First-principles data

Li3S2 [#164] was studied in r2SCAN, where its unit cell volume equals 168.2 Å³ and its number of atoms in the cell equals 10. Within r2SCAN, AuLi2Pd [#123] is found to have a volume of the conventional unit cell (Z = 1) of 56.36 Å³. F6FeV [#123] was studied in r2SCAN+U, where its unit-cell volume equals 115.3 Å³ and its number of formula units Z equals 1. CaO3Sr2 [#164] was studied in r2SCAN, where its cell volume V equals 96.06 Å³, its number of atoms in the cell equals 6 and its volume per atom equals 16.01 Å³.